First-principles data

With vdW-DF2, we obtain for rhombohedral CdHgTe2 (space group R3m) a unit cell volume (hexagonal axes) of 976.5 Å³ and a number of formula units Z of 6.

With DFT (PBE), we obtain for tetragonal BaNiS2 (space group P4/nmm) a conventional cell volume of 173.6 Å³ and a number of formula units Z of 2.

Calculations on RhCo3Ni2Al6 (space group I4/mmm) with DFT (PBEsol) yield a cell volume V (Z = 2) of 282.8 Å³.

Calculations on monoclinic Hg3Al3Sb3SO2 (space group Cm) with HSEsol yield a cell volume V of 629.6 Å³, a number of formula units Z of 2 and a volume per atom of 26.23 Å³.